Formula	Functional	Remark	Computed optical gap E_opt from G_0W_0 plus the Bethe-Salpeter equation [eV]
alpha-BeSO₄	G0W0 with the Bethe-Salpeter equation (from r2SCAN)	estimated for the indirect exciton, with the direct one at 9.66 eV	9.44